{"formula": "cubic Rb2AgRhF6", "sg": "Fm-3m", "xc": "PBEsol", "cell volume (40 atoms) [Å³]": 644.4}
{"formula": "Nd2TeS2", "sg": "P-3m1", "xc": "r²SCAN", "cell volume (Z = 1) [Å³]": 145.7}
{"formula": "cubic TiSe2", "sg": "Fd-3m", "xc": "HSE06", "cell volume [Å³]": 1075, "number of formula units Z": 16}
{"formula": "triclinic Zn5CdS2Se4", "sg": "P1", "xc": "r²SCAN", "cell volume (12 atoms) [Å³]": 270.8}
{"formula": "triclinic Zn15SnGe16As8P24", "sg": "P1", "xc": "r2SCANh", "cell volume [Å³]": 1324, "number of atoms in the cell": 64}
{"formula": "orthorhombic LaFeSnO5", "sg": "Pna21", "xc": "r2SCAN+U+rVV10", "cell volume [Å³]": 836.5, "number of atoms in the cell": 64, "volume per atom [Å³]": 13.07}
{"formula": "Bi3SbS4Br4", "sg": "P1", "xc": "r2SCAN+D3(BJ)", "cell volume (Z = 1) [Å³]": 334.7}
{"formula": "tetragonal NaMg3SiAs", "sg": "P4/nmm", "xc": "HSE06", "cell volume (Z = 2) [Å³]": 266.0, "volume per atom [Å³]": 22.17}
{"formula": "HfNb3", "sg": "Fm-3m", "xc": "PBEsol", "cell volume [Å³]": 293.1, "number of atoms in the cell": 16}
{"formula": "C15 ZrMo2", "xc": "r²SCAN", "cell volume [Å³]": 438.5, "number of formula units Z": 8, "volume per atom [Å³]": 18.27}
{"formula": "cubic BaCuAlH6", "sg": "F-43m", "xc": "PET-OMat-S (machine-learned potential)", "cell volume [Å³]": 429.4, "number of formula units Z": 4}
{"formula": "Y4Au3Li", "sg": "P4/mmm", "xc": "HSE06", "cell volume [Å³]": 190.4, "number of formula units Z": 1, "volume per atom [Å³]": 23.80}
{"formula": "monoclinic TaHfSe4", "sg": "P2/m", "xc": "LDA", "cell volume [Å³]": 130.4, "number of atoms in the cell": 6, "volume per atom [Å³]": 21.73}
{"formula": "orthorhombic WGe5C6", "sg": "C222", "xc": "GFN1-xTB (tight binding)", "cell volume [Å³]": 309.6, "number of formula units Z": 2, "volume per atom [Å³]": 12.90}
{"formula": "rhombohedral Ca3MoO6", "sg": "R-3", "xc": "r2SCAN+rVV10", "cell volume (hexagonal axes, Z = 6) [Å³]": 819.0}
{"formula": "monoclinic Sr3Al2P4", "sg": "C2/c", "xc": "r²SCAN", "cell volume (36 atoms) [Å³]": 897.8}
{"formula": "orthorhombic GdScO3", "xc": "r2SCAN+D3", "cell volume (Z = 4) [Å³]": 247.8, "volume per atom [Å³]": 12.39}
{"formula": "triclinic Mg7V9O16", "sg": "P-1", "xc": "HSE06", "cell volume [Å³]": 308.2, "number of atoms in the cell": 32}
{"formula": "tetragonal KBiF4", "sg": "I41/amd", "xc": "HSE06", "cell volume [Å³]": 394.1, "number of formula units Z": 4, "volume per atom [Å³]": 16.42}
{"formula": "InS", "sg": "C2/m", "xc": "PBEsol+D3", "cell volume (Z = 4) [Å³]": 176.5}
{"formula": "orthorhombic InSb", "sg": "Pmmn", "xc": "PBE", "cell volume [Å³]": 113.0, "number of atoms in the cell": 4}
{"formula": "orthorhombic CeEuB8", "sg": "Cmmm", "xc": "r²SCAN", "cell volume [Å³]": 422.4, "number of formula units Z": 4}
{"formula": "monoclinic Cu2NS4", "sg": "P2/m", "xc": "r2SCAN+rVV10", "cell volume (56 atoms) [Å³]": 987.3}
{"formula": "monoclinic Cd3HgS2Se2", "sg": "Cm", "xc": "r²SCAN", "cell volume [Å³]": 437.3, "number of formula units Z": 2}